Simulation summary

Crystal	Symmetry	Method	Result
ZrOI2	R3m	r2SCAN+rVV10	unit-cell volume (hexagonal axes, 12 atoms) 290.8 Å³
barium palladium oxide Ba3PdO4	Immm, no. 71	r2SCAN+rVV10	unit-cell volume 288.3 Å³; number of atoms in the cell 16
cobalt indium antimonide Co2InSb	P21, no. 4	MACE-MPA-0 (machine-learned potential)	unit-cell volume (Z = 2) 126.5 Å³
NiMg	Pm-3m	MACE-MPA-0 (machine-learned potential)	unit-cell volume 28.33 Å³; number of formula units Z 1
Rb2Gd2Ti3O10	I4/mmm	GGA-PBE	unit-cell volume (34 atoms) 465.1 Å³
rubidium lithium copper telluride RbLiCu2Te2	P-3m1, no. 164	GGA-PBEsol	unit-cell volume 140.9 Å³; number of formula units Z 1; volume per atom 23.48 Å³
Be2V2O7	P-1	r2SCAN+rVV10	unit-cell volume (Z = 1) 109.9 Å³; volume per atom 9.990 Å³
Ge4N4SO	Cm	GGA-PBEsol	unit-cell volume (20 atoms) 291.3 Å³
Eu2AtBr3	P63mc	r2SCAN+rVV10	unit-cell volume (Z = 2) 452.8 Å³
Cs2Cd2Br3Cl3	R-3m, no. 166	LAK	unit-cell volume (hexagonal axes) 971.9 Å³; number of formula units Z 3
iron chromium oxide FeCrO3	Cmc21, no. 36	r2SCAN+U	unit-cell volume (Z = 8) 418.8 Å³
magnesium aluminum oxide Mg5Al6O14	Pmma, no. 51	r2SCAN meta-GGA	unit-cell volume 472.0 Å³; number of atoms in the cell 50
Mg-Zr-Pd-Pt compound Mg4Zr4Pd7Pt	Cm, no. 8	GGA-PBEsol	unit-cell volume 560.8 Å³; number of atoms in the cell 32
Y-Cu-Al compound YCu2Al3	P6/mmm, no. 191	AM05	unit-cell volume (6 atoms) 97.59 Å³
antifluorite Be2C	-	DFT-LDA	unit-cell volume 77.62 Å³; number of formula units Z 4
tantalum molybdenum selenide TaMoSe4	Cm, no. 8	r2SCAN+rVV10	unit-cell volume 255.1 Å³; number of formula units Z 2